tetragonal Ta2Ni (I4/mmm); PBEsol+DMFT; Sommerfeld constant 7.404 mJ/(mol K²)
rhombohedral IrCo (R-3m), (10-11)-oriented surface, t_film = 9.1 Å; PBEsol+DMFT; Sommerfeld constant 22.14 mJ/(mol K²)
NiWP2 (P63/mmc); PBEsol+DMFT; Sommerfeld constant 2.484 mJ/(mol K²)
SrCa2Rh6P6 (Immm); r2SCAN; E_above_hull 72 meV/atom; cohesive energy (E_coh) 4.96 eV/atom; density of states at the Fermi level 0.56 per eV per atom; bare linear specific-heat coefficient γb 19.8 mJ/(mol K²); ρ 6.36 g/cc
tetragonal Pt2NiAl (P4/mmm); r2SCAN; E_above_hull 0.0 meV/atom; cohesive energy (E_coh) 5.61 eV/atom; density of states at the Fermi level 0.42 per eV per atom; bare linear specific-heat coefficient γb 3.96 mJ/(mol K²); ρ 14.59 g/cc; formation energy with SOC -0.691 eV/atom
orthorhombic CoB (Pnma); PBEsol+DMFT; Sommerfeld constant 0.612 mJ/(mol K²); vs measured: Sommerfeld coefficient = 0.66 mJ/(mol K²)
tetragonal La4BiSe3 (I4/mmm); r2SCAN+rVV10; E_above_hull 44 meV/atom; cohesive energy (E_coh) 5.43 eV/atom; density of states at the Fermi level 0.56 per eV per atom; bare linear specific-heat coefficient γb 10.48 mJ/(mol K²); ρ 6.86 g/cc; formation energy with SOC -1.985 eV/atom
orthorhombic Hf6Fe5Ni (Immm); r2SCAN; E_above_hull 67 meV/atom; cohesive energy (E_coh) 5.69 eV/atom; density of states at the Fermi level 0.41 per eV per atom; bare linear specific-heat coefficient γb 11.5 mJ/(mol K²); ρ 12.52 g/cc; formation energy with SOC -0.190 eV/atom
tetragonal LiSr2RuO6 (I4/m); PBEsol+DMFT; Sommerfeld constant 19.58 mJ/(mol K²)
tetragonal Zr2FePdBi2 (I-42d); r2SCAN; isochoric heat capacity CV at T = 50 K 48.0 J/(mol K); isochoric heat capacity CV at T = 100 K 102.0 J/(mol K); isochoric heat capacity CV at T = 200 K 134.4 J/(mol K); isochoric heat capacity CV at T = 298 K 142.8 J/(mol K); isochoric heat capacity CV at T = 600 K 147.6 J/(mol K); isochoric heat capacity CV at T = 1000 K 148.8 J/(mol K)
trigonal TaCo2As2 (P-3m1); PBEsol+DMFT; Sommerfeld constant 9.415 mJ/(mol K²)
rhombohedral Mg4ZnTa3N8 (R-3m); r2SCAN; E_above_hull 76 meV/atom; cohesive energy (E_coh) 5.55 eV/atom; density of states at the Fermi level 0.16 per eV per atom; bare linear specific-heat coefficient γb 6.2 mJ/(mol K²); ρ 8.18 g/cc; formation energy with SOC -1.137 eV/atom
Zr4Fe3Ru (P4/mmm); r2SCAN; E_above_hull 88 meV/atom; cohesive energy (E_coh) 5.59 eV/atom; density of states at the Fermi level 0.31 per eV per atom; bare linear specific-heat coefficient γb 5.92 mJ/(mol K²); ρ 7.98 g/cc
tetragonal MgZr2Rh2 (P4/mbm); r2SCAN; E_above_hull 28 meV/atom; cohesive energy (E_coh) 5.46 eV/atom; density of states at the Fermi level 0.82 per eV per atom; bare linear specific-heat coefficient γb 9.65 mJ/(mol K²); ρ 7.32 g/cc
tetragonal BaTiP2 (P4/nmm); PET-MAD, harmonic, on a structure that the potential relaxed and DFT didn't; upper edge divided by lower edge of the lowest-frequency gap in the phonon spectrum computed with a machine-learning force field (1 without a gap) 1.04; MLIP zero-point energy E_ZPE 37.5 meV/atom; vibrational entropy at 298 K from a machine-learning potential 126.8 J/(mol K)
orthorhombic Ba5IrSb2 (Pnma); r2SCAN+rVV10; E_above_hull 0.0 meV/atom; cohesive energy (E_coh) 3.98 eV/atom; density of states at the Fermi level 0.19 per eV per atom; bare linear specific-heat coefficient γb 3.68 mJ/(mol K²); ρ 6.11 g/cc; formation energy with SOC -0.927 eV/atom